First-principles data

With r²SCAN, we obtain for HfInO₆Sr₂ (P2₁/c) an isochoric molar heat capacity at 50 K of 50 J/(mol K), an isochoric molar heat capacity at 100 K of 116 J/(mol K), an isochoric molar heat capacity at 200 K of 183 J/(mol K), an isochoric molar heat capacity at 298 K of 212 J/(mol K), an isochoric molar heat capacity at 600 K of 238 J/(mol K) and an isochoric molar heat capacity at 1000 K of 245 J/(mol K).

Calculations on LaScSe₆Y₂ (R3) with r2SCAN+rVV10 yield a vibrational contribution to the entropy at 50 K of 56 J/(mol K), a vibrational contribution to the entropy at 100 K of 154 J/(mol K), a vibrational contribution to the entropy at 200 K of 298 J/(mol K), a vibrational contribution to the entropy at 298 K of 391 J/(mol K), a vibrational contribution to the entropy at 600 K of 562 J/(mol K) and a vibrational contribution to the entropy at 1000 K of 689 J/(mol K).

With PBEsol+DMFT, we obtain for SnV (P6/mmm) a coefficient of the T-linear term in the electronic heat capacity of 7.376 mJ/(mol K²).

With r²SCAN, we obtain for Co₅Fe₃ (C2) a ΔE_hull of 33 meV atom⁻¹, a cohesive energy (E_coh) of 4.84 eV per atom, a density of states at the Fermi energy of 0.57 per eV per atom, a band value of the electronic specific heat coefficient of 10.64 mJ/(mol K²) and a mass per unit volume of 8.49 g/cm³.

With r²SCAN, we obtain for ZnGa (P4/mmm) a ΔE_hull of 104 meV atom⁻¹, a cohesive energy (E_coh) of 2.05 eV per atom, a density of states at the Fermi energy of 0.31 per eV per atom, a band value of the electronic specific heat coefficient of 1.48 mJ/(mol K²) and a mass per unit volume of 7.07 g/cm³.

With r²SCAN, we obtain for CuPdPt₁₄ (Amm2) a ΔE_hull of 40 meV atom⁻¹, a cohesive energy (E_coh) of 5.48 eV per atom, a density of states at the Fermi energy of 1.53 per eV per atom, a band value of the electronic specific heat coefficient of 57.6 mJ/(mol K²), a mass per unit volume of 19.94 g/cm³ and a ΔHf (incl. SOC) of -0.009 eV per atom.

Calculations on Sr2YNi9 (R-3m) with r²SCAN yield a ΔE_hull of 84 meV atom⁻¹, a cohesive energy (E_coh) of 4.21 eV per atom, a density of states at the Fermi energy of 0.62 per eV per atom, a band value of the electronic specific heat coefficient of 17.5 mJ/(mol K²) and a mass per unit volume of 7.36 g/cm³.

With PBEsol, we obtain for Cu3Sc2InO6 (C2/m) (remark: doubtful: it relaxed to a cell whose proportions differ from the given one's by over 8%) a ⟨ε∞⟩ of 5.814, an average linear thermal expansion coefficient at 300 K of 2.247 10⁻⁶/K, a Gruneisen gamma at 300 K of 0.352, a constant-pressure heat capacity at 300 K of 239.9 J/(mol K), a S_298.15 of 282.0 J/(mol K) and a static refractive index n(0) averaged over directions of 2.411.

Calculations on ClLuO₃Ti (C2/m) with r²SCAN yield an isochoric molar heat capacity at 50 K of 22.2 J/(mol K), an isochoric molar heat capacity at 100 K of 55.2 J/(mol K), an isochoric molar heat capacity at 200 K of 97.2 J/(mol K), an isochoric molar heat capacity at 298 K of 118.8 J/(mol K), an isochoric molar heat capacity at 600 K of 139.8 J/(mol K) and an isochoric molar heat capacity at 1000 K of 145.8 J/(mol K).

Calculations on the (101) surface of ScTi2Co3 (P4/mmm) (11.3 Å film) with PBEsol+DMFT yield a coefficient of the T-linear term in the electronic heat capacity of 28.608 mJ/(mol K²).

With PBEsol+DMFT, we obtain for CCrMoSi₂Y₂ (Cm) a coefficient of the T-linear term in the electronic heat capacity of 7.154 mJ/(mol K²).

Calculations on CaRh4Ga2Si (R-3m) with r²SCAN yield a ΔE_hull of 105 meV atom⁻¹, a cohesive energy (E_coh) of 4.99 eV per atom, a density of states at the Fermi energy of 0.29 per eV per atom, a band value of the electronic specific heat coefficient of 5.52 mJ/(mol K²) and a mass per unit volume of 8.36 g/cm³.

With PBEsol+DMFT, we obtain for C14 Be₂Mo (P6₃/mmc) a coefficient of the T-linear term in the electronic heat capacity of 2.568 mJ/(mol K²).

Calculations on Ag2Sc2GeO6 (C2/m) with r²SCAN yield a vibrational contribution to the entropy at 50 K of 26 J/(mol K), a vibrational contribution to the entropy at 100 K of 70 J/(mol K), a vibrational contribution to the entropy at 200 K of 158 J/(mol K), a vibrational contribution to the entropy at 298 K of 235 J/(mol K), a vibrational contribution to the entropy at 600 K of 402 J/(mol K) and a vibrational contribution to the entropy at 1000 K of 536 J/(mol K).

With PBEsol, we obtain for AsBiCaMg₂ (P3m1) a lowest q = 0 optical phonon frequency ν_opt (minus sign if imaginary) of 82.77 cm⁻¹, an average linear thermal expansion coefficient at 300 K of 15.01 10⁻⁶/K, an α⊥c(300 K) of 13.52 10⁻⁶/K, a linear thermal expansivity along c at 300 K of 17.98 10⁻⁶/K, a Gruneisen gamma at 300 K of 1.332 and a constant-pressure heat capacity at 300 K of 120.10 J/(mol K).

Calculations on MgCdSi2P4 (I-4) with PBEsol yield a lowest q = 0 optical phonon frequency ν_opt (minus sign if imaginary) of 82.64 cm⁻¹, an average linear thermal expansion coefficient at 300 K of 3.384 10⁻⁶/K, a Gruneisen gamma at 300 K of 0.479, a constant-pressure heat capacity at 300 K of 168.80 J/(mol K) and a S_298.15 of 197.04 J/(mol K).

Calculations on Al₂Ti₃W (P4/mmm) with PBEsol+DMFT yield a coefficient of the T-linear term in the electronic heat capacity of 10.170 mJ/(mol K²).

With r2SCAN+rVV10, we obtain for ordered Cd₀.₈Zn₀.₂Se (R3m) an isochoric molar heat capacity at 50 K of 21.2 J/(mol K), an isochoric molar heat capacity at 100 K of 36.6 J/(mol K), an isochoric molar heat capacity at 200 K of 45.8 J/(mol K), an isochoric molar heat capacity at 298 K of 48.0 J/(mol K), an isochoric molar heat capacity at 600 K of 49.4 J/(mol K) and an isochoric molar heat capacity at 1000 K of 49.8 J/(mol K).

With r²SCAN, we obtain for stillwellite-type BGeO₅Pr (P3₁) a vibrational contribution to the entropy at 50 K of 8.8 J/(mol K), a vibrational contribution to the entropy at 100 K of 34.4 J/(mol K), a vibrational contribution to the entropy at 200 K of 87.2 J/(mol K), a vibrational contribution to the entropy at 298 K of 133.6 J/(mol K), a vibrational contribution to the entropy at 600 K of 242.4 J/(mol K) and a vibrational contribution to the entropy at 1000 K of 336.0 J/(mol K).

Calculations on Co₄Ge₃PY₂ (P4mm) with r²SCAN yield a ΔE_hull of 6 meV atom⁻¹, a cohesive energy (E_coh) of 4.89 eV per atom, a density of states at the Fermi energy of 0.45 per eV per atom, a band value of the electronic specific heat coefficient of 10.7 mJ/(mol K²) and a mass per unit volume of 7.28 g/cm³.

With r²SCAN, we obtain for Ge₂Ni₉Ta (P4/mmm) a ΔE_hull of 2 meV atom⁻¹, a cohesive energy (E_coh) of 5.07 eV per atom, a density of states at the Fermi energy of 0.31 per eV per atom, a band value of the electronic specific heat coefficient of 8.9 mJ/(mol K²), a mass per unit volume of 10.41 g/cm³ and a ΔHf (incl. SOC) of -0.277 eV per atom.

Calculations on Pd9Cu3B5 (P-62m) with r²SCAN yield a ΔE_hull of 98 meV atom⁻¹, a cohesive energy (E_coh) of 4.80 eV per atom, a density of states at the Fermi energy of 0.24 per eV per atom, a band value of the electronic specific heat coefficient of 9.5 mJ/(mol K²) and a mass per unit volume of 9.80 g/cm³.

With PBEsol+DMFT, we obtain for CoIr₂ (P3̄m1) a coefficient of the T-linear term in the electronic heat capacity of 18.387 mJ/(mol K²).

Calculations on Al₄Fe₃Mn₂ (P3̄m1) with PBEsol+DMFT yield a coefficient of the T-linear term in the electronic heat capacity of 96.57 mJ/(mol K²).